Computed values

Within r²SCAN, Sc2NbCo9 in R-3m is found to have a unit cell volume (hexagonal axes) of 465.8 Å³ and a number of atoms in the cell of 36. Within r²SCAN, Li2O2 (lithium oxide) in Cmce is found to have a unit cell volume (16 atoms) of 136.6 Å³. Within GGA-PBEsol, BaMgF4 (barium magnesium fluoride) in Cmcm is found to have a volume of the unit cell of 340.5 Å³ and a number of formula units Z of 4. Mg2CdHgSe4 (magnesium cadmium mercury selenide) in Pm was studied in GGA-PBEsol, where its unit cell volume (8 atoms) equals 224.8 Å³. Within r²SCAN, Pb2Pa2O7 in Fd-3m is found to have a volume of the unit cell of 1494 Å³ and a number of atoms in the cell of 88. Sn2ZnN in C2/m was studied in r²SCAN, where its cell volume V equals 142.8 Å³ and its number of formula units Z equals 2. Within r²SCAN+rVV10, Ga2GeTe4 in P212121 is found to have a unit cell volume (Z = 4) of 843.6 Å³. Within r²SCAN, Ta3NbVN5 (tantalum niobium vanadium nitride) in P3m1 is found to have a unit cell volume of 103.9 Å³, a number of atoms in the cell of 10 and a volume per atom of 10.39 Å³. Within LDA, chalcopyrite MgSiN2 is found to have a volume of the unit cell (Z = 4) of 166.4 Å³ and a volume per atom of 10.40 Å³. Within PET-MAD-S 1.6+D3(BJ) (machine-learned potential), SrInAlTe4 in P4/nbm is found to have a unit cell volume (14 atoms) of 483.0 Å³ and a volume per atom of 34.50 Å³. Within rVV10, Zr2TiTe6 (zirconium titanium telluride) in P-3m1 is found to have a conventional cell volume (9 atoms) of 271.4 Å³. Within GGA-PBE, Cd5I8Br2 in C2 is found to have a unit-cell volume of 2447 Å³ and a number of formula units Z of 2. ZnBi intermetallic in Pbca was studied in PET-MAD-S 1.6 (machine-learned potential), where its unit-cell volume (Z = 8) equals 430.6 Å³. monoclinic BiBa2SbO6 was studied in LDA, where its cell volume equals 308.4 Å³ and its number of atoms in the cell equals 20. Within AM05, fcc Cu is found to have a volume of the conventional unit cell (4 atoms) of 45.32 Å³. CdIn2HfN4 in I-42m was studied in r²SCAN, where its unit cell volume (16 atoms) equals 248.8 Å³. Within r²SCAN+rVV10, ScInHfS5 (scandium indium hafnium sulfide) in P-1 is found to have a unit-cell volume of 727.4 Å³ and a number of formula units Z of 4. Within BEEF-vdW, KO (potassium oxide) in P-62m is found to have a unit cell volume (12 atoms) of 233.6 Å³. Within r²SCAN+rVV10, Al2CS in R-3m is found to have a cell volume (hexagonal axes) of 368.4 Å³, a number of formula units Z of 6 and a volume per atom of 15.35 Å³. Nb2O5 (niobium oxide) in Pnma was studied in r²SCAN, where its unit cell volume equals 457.2 Å³, its number of atoms in the cell equals 28 and its volume per atom equals 16.33 Å³. NbTaLi2P2Cl2 in P-6m2 was studied in GGA-PBEsol, where its volume of the unit cell equals 410.5 Å³, its number of atoms in the cell equals 24 and its volume per atom equals 17.10 Å³. Within EAM (force field), CoNi intermetallic in R-3m is found to have a volume of the unit cell (hexagonal axes) of 67.47 Å³, a number of atoms in the cell of 6 and a volume per atom of 11.25 Å³. Within WC, B20 NiSi in P213 is found to have a cell volume V of 89.57 Å³, a number of atoms in the cell of 8 and a volume per atom of 11.20 Å³. Cu8AuZn4 intermetallic in Pmm2 was studied in r²SCAN, where its conventional cell volume equals 167.3 Å³ and its number of formula units Z equals 1.